{"formula": "BaCaSe2", "sg": "P4/mmm", "xc": "PBEsol", "average linear thermal expansion coefficient at room temperature [×10⁻⁶ K⁻¹]": 17.71, "Gruneisen gamma at room temperature": 1.817, "Cp at room temperature [J/(mol K)]": 100.00, "entropy at 298.15 K [J/(mol K)]": 172.04}
{"formula": "face-centered cubic palladium (Pd)", "experimental value": "linear thermal expansion coefficient = 12 10⁻⁶/K (273 to 573 K), Grüneisen parameter = 2.18 (fcc), heat capacity = 25.98 J/(mol K) (298.15 K), standard entropy = 37.89 J/(mol K) (298 K)", "xc": "LDA", "average linear thermal expansion coefficient at room temperature [×10⁻⁶ K⁻¹]": 9.679, "Gruneisen gamma at room temperature": 2.246, "Cp at room temperature [J/(mol K)]": 25.46, "entropy at 298.15 K [J/(mol K)]": 35.24}
{"formula": "CuAu3In8", "sg": "Pm-3m", "xc": "PET-OMAD-S (machine-learned potential)", "average linear thermal expansion coefficient at room temperature [×10⁻⁶ K⁻¹]": 20.15, "Gruneisen gamma at room temperature": 2.273, "Cp at room temperature [J/(mol K)]": 305.0, "entropy at 298.15 K [J/(mol K)]": 552.1}
{"formula": "W3Cu", "sg": "Pm-3n", "xc": "r2SCAN", "average linear thermal expansion coefficient at room temperature [×10⁻⁶ K⁻¹]": 6.588, "Gruneisen gamma at room temperature": 2.073, "Cp at room temperature [J/(mol K)]": 98.16, "entropy at 298.15 K [J/(mol K)]": 141.44}
{"formula": "Ga3BN4", "sg": "P-43m", "xc": "PET-OMAD-S (machine-learned potential)", "average linear thermal expansion coefficient at room temperature [×10⁻⁶ K⁻¹]": 3.532, "Gruneisen gamma at room temperature": 0.846, "Cp at room temperature [J/(mol K)]": 129.84, "entropy at 298.15 K [J/(mol K)]": 107.84}
{"formula": "VMo", "sg": "Pm-3m", "xc": "PET-OMAD-S (machine-learned potential)", "average linear thermal expansion coefficient at room temperature [×10⁻⁶ K⁻¹]": 6.847, "Gruneisen gamma at room temperature": 1.630, "Cp at room temperature [J/(mol K)]": 46.14, "entropy at 298.15 K [J/(mol K)]": 54.00}
{"formula": "gallium vanadate (GaVO4)", "sg": "Cmcm", "xc": "r2SCAN", "average linear thermal expansion coefficient at room temperature [×10⁻⁶ K⁻¹]": 6.096, "Gruneisen gamma at room temperature": 0.753, "Cp at room temperature [J/(mol K)]": 107.34, "entropy at 298.15 K [J/(mol K)]": 98.40}
{"formula": "Mg4SnGe", "sg": "P4/mmm", "xc": "PET-OMAD-S (machine-learned potential)", "average linear thermal expansion coefficient at room temperature [×10⁻⁶ K⁻¹]": 18.10, "Gruneisen gamma at room temperature": 1.473, "Cp at room temperature [J/(mol K)]": 144.00, "entropy at 298.15 K [J/(mol K)]": 198.48}
{"formula": "CdSnSe2", "sg": "P4/mmm", "xc": "PBEsol", "average linear thermal expansion coefficient at room temperature [×10⁻⁶ K⁻¹]": 19.67, "Gruneisen gamma at room temperature": 2.206, "Cp at room temperature [J/(mol K)]": 102.04, "entropy at 298.15 K [J/(mol K)]": 181.12}
{"formula": "ZrAlC2", "sg": "P4/mmm", "xc": "PBEsol", "average linear thermal expansion coefficient at room temperature [×10⁻⁶ K⁻¹]": 10.61, "linear thermal expansion coefficient perpendicular to the c axis at room temperature [×10⁻⁶ K⁻¹]": 10.20, "αc at room temperature [×10⁻⁶ K⁻¹]": 11.44, "Gruneisen gamma at room temperature": 2.156, "Cp at room temperature [J/(mol K)]": 82.68, "entropy at 298.15 K [J/(mol K)]": 77.92}
{"formula": "Li2Al2SiGe", "sg": "P-4m2", "xc": "LDA", "average linear thermal expansion coefficient at room temperature [×10⁻⁶ K⁻¹]": 12.06, "Gruneisen gamma at room temperature": 1.148, "Cp at room temperature [J/(mol K)]": 129.66, "entropy at 298.15 K [J/(mol K)]": 132.12}
{"formula": "CoSnSi", "sg": "F-43m", "xc": "PBEsol", "average linear thermal expansion coefficient at room temperature [×10⁻⁶ K⁻¹]": 12.79, "Gruneisen gamma at room temperature": 2.057, "Cp at room temperature [J/(mol K)]": 71.58, "entropy at 298.15 K [J/(mol K)]": 91.20}
{"formula": "InGa3N4", "sg": "Cm", "xc": "PET-OMAD-S (machine-learned potential)", "average linear thermal expansion coefficient at room temperature [×10⁻⁶ K⁻¹]": 4.027, "Gruneisen gamma at room temperature": 0.805, "Cp at room temperature [J/(mol K)]": 148.32, "entropy at 298.15 K [J/(mol K)]": 149.68}
{"formula": "magnesium selenide (MgSe)", "sg": "Cmc21", "experimental value": "MgSe (phase not stated): standard entropy = 62.8 J/(mol K) (298 K); MgSe (rock salt, Fm-3m): heat capacity = 47.98 J/(mol K) (298 K)", "xc": "PBEsol", "average linear thermal expansion coefficient at room temperature [×10⁻⁶ K⁻¹]": 3.794, "Gruneisen gamma at room temperature": 0.374, "Cp at room temperature [J/(mol K)]": 46.06, "entropy at 298.15 K [J/(mol K)]": 66.94}
{"formula": "MgBeSe2", "sg": "P-4m2", "xc": "LDA", "average linear thermal expansion coefficient at room temperature [×10⁻⁶ K⁻¹]": 6.624, "Gruneisen gamma at room temperature": 0.741, "Cp at room temperature [J/(mol K)]": 86.72, "entropy at 298.15 K [J/(mol K)]": 108.88}
{"formula": "Hf3ZrC4", "sg": "Pm-3m", "xc": "PBEsol", "average linear thermal expansion coefficient at room temperature [×10⁻⁶ K⁻¹]": 5.372, "Gruneisen gamma at room temperature": 1.597, "Cp at room temperature [J/(mol K)]": 151.52, "entropy at 298.15 K [J/(mol K)]": 149.20}
{"formula": "A15 Mo3Al", "experimental value": "linear thermal expansion coefficient = 8 10⁻⁶/K (approximate)", "xc": "PBEsol", "average linear thermal expansion coefficient at room temperature [×10⁻⁶ K⁻¹]": 5.864, "Gruneisen gamma at room temperature": 1.681, "Cp at room temperature [J/(mol K)]": 91.20, "entropy at 298.15 K [J/(mol K)]": 100.52}
{"formula": "HgY", "sg": "Pm-3m", "xc": "PBEsol", "average linear thermal expansion coefficient at room temperature [×10⁻⁶ K⁻¹]": 13.19, "Gruneisen gamma at room temperature": 1.728, "Cp at room temperature [J/(mol K)]": 51.48, "entropy at 298.15 K [J/(mol K)]": 101.28}
{"formula": "magnesium sulfide (MgS)", "sg": "F-43m", "experimental value": "MgS (Fm-3m): heat capacity = 45.6 J/(mol K) (298 K); MgS (cubic, Fm-3m): linear thermal expansion coefficient = 14.6 10⁻⁶/K; MgS (niningerite, Fm-3m): standard entropy = 50.3 J/(mol K) (298.15 K)", "xc": "PET-OMAD-S (machine-learned potential)", "average linear thermal expansion coefficient at room temperature [×10⁻⁶ K⁻¹]": 5.054, "Gruneisen gamma at room temperature": 0.523, "Cp at room temperature [J/(mol K)]": 44.10, "entropy at 298.15 K [J/(mol K)]": 52.64}
{"formula": "cubic indium nitride (InN)", "experimental value": "InN (hexagonal, P63mc): standard entropy = 43.5 J/(mol K) (298 K); InN (wurtzite, P63mc): linear thermal expansion coefficient = 3.8 10⁻⁶/K (298 K), heat capacity = 41.74 J/(mol K) (300 K, calorimetry)", "xc": "PET-OMAD-S (machine-learned potential)", "average linear thermal expansion coefficient at room temperature [×10⁻⁶ K⁻¹]": 4.024, "Gruneisen gamma at room temperature": 0.753, "Cp at room temperature [J/(mol K)]": 39.36, "entropy at 298.15 K [J/(mol K)]": 46.18}
{"formula": "Ba2TaNbO6", "sg": "Fm-3m", "xc": "r2SCAN", "average linear thermal expansion coefficient at room temperature [×10⁻⁶ K⁻¹]": 6.649, "Gruneisen gamma at room temperature": 1.521, "Cp at room temperature [J/(mol K)]": 206.9, "entropy at 298.15 K [J/(mol K)]": 223.8}
{"formula": "Nb3Rh", "sg": "Pm-3n", "xc": "PBEsol", "average linear thermal expansion coefficient at room temperature [×10⁻⁶ K⁻¹]": 5.682, "Gruneisen gamma at room temperature": 1.552, "Cp at room temperature [J/(mol K)]": 97.64, "entropy at 298.15 K [J/(mol K)]": 133.40}
{"formula": "Ti4Ni3PtGe4", "sg": "P-43m", "xc": "PBEsol", "average linear thermal expansion coefficient at room temperature [×10⁻⁶ K⁻¹]": 7.772, "Gruneisen gamma at room temperature": 1.526, "Cp at room temperature [J/(mol K)]": 275.4, "entropy at 298.15 K [J/(mol K)]": 322.6}
{"formula": "LaCu2Si2", "sg": "Fmmm", "xc": "PET-OMAD-S (machine-learned potential)", "average linear thermal expansion coefficient at room temperature [×10⁻⁶ K⁻¹]": 11.50, "Gruneisen gamma at room temperature": 1.574, "Cp at room temperature [J/(mol K)]": 117.00, "entropy at 298.15 K [J/(mol K)]": 157.55}
{"formula": "lithium antimonide (Li3Sb)", "sg": "Immm", "xc": "PBEsol", "average linear thermal expansion coefficient at room temperature [×10⁻⁶ K⁻¹]": 32.53, "Gruneisen gamma at room temperature": 1.566, "Cp at room temperature [J/(mol K)]": 91.60, "entropy at 298.15 K [J/(mol K)]": 108.48}
{"formula": "CaMg2NBi", "sg": "P4/mmm", "xc": "r2SCAN", "average linear thermal expansion coefficient at room temperature [×10⁻⁶ K⁻¹]": 14.69, "Gruneisen gamma at room temperature": 1.635, "Cp at room temperature [J/(mol K)]": 113.90, "entropy at 298.15 K [J/(mol K)]": 143.40}
{"formula": "rhombohedral lead zirconate (PbZrO3)", "sg": "R3c", "xc": "PET-OMAD-S (machine-learned potential)", "average linear thermal expansion coefficient at room temperature [×10⁻⁶ K⁻¹]": 11.16, "Gruneisen gamma at room temperature": 1.438, "Cp at room temperature [J/(mol K)]": 107.55, "entropy at 298.15 K [J/(mol K)]": 140.45}
{"formula": "NiAu3In8", "sg": "Pm-3m", "xc": "r2SCAN", "average linear thermal expansion coefficient at room temperature [×10⁻⁶ K⁻¹]": 16.73, "Gruneisen gamma at room temperature": 2.109, "Cp at room temperature [J/(mol K)]": 304.3, "entropy at 298.15 K [J/(mol K)]": 536.2}
{"formula": "B2 ZrRu", "xc": "PBEsol", "average linear thermal expansion coefficient at room temperature [×10⁻⁶ K⁻¹]": 6.370, "Gruneisen gamma at room temperature": 1.631, "Cp at room temperature [J/(mol K)]": 47.94, "entropy at 298.15 K [J/(mol K)]": 63.10}
{"formula": "NiIn2", "sg": "Fm-3m", "xc": "PBEsol", "average linear thermal expansion coefficient at room temperature [×10⁻⁶ K⁻¹]": 14.13, "Gruneisen gamma at room temperature": 1.883, "Cp at room temperature [J/(mol K)]": 74.85, "entropy at 298.15 K [J/(mol K)]": 117.21}
{"formula": "copper indium sulfide (CuInS2)", "sg": "R3m", "xc": "r2SCAN", "average linear thermal expansion coefficient at room temperature [×10⁻⁶ K⁻¹]": 10.84, "linear thermal expansion coefficient perpendicular to the c axis at room temperature [×10⁻⁶ K⁻¹]": 7.608, "αc at room temperature [×10⁻⁶ K⁻¹]": 17.32, "Gruneisen gamma at room temperature": 1.220, "Cp at room temperature [J/(mol K)]": 93.04, "entropy at 298.15 K [J/(mol K)]": 136.20}
{"formula": "Ag2Al2SeS3", "sg": "C2", "xc": "r2SCAN", "average linear thermal expansion coefficient at room temperature [×10⁻⁶ K⁻¹]": 5.915, "Gruneisen gamma at room temperature": 0.711, "Cp at room temperature [J/(mol K)]": 178.24, "entropy at 298.15 K [J/(mol K)]": 262.96}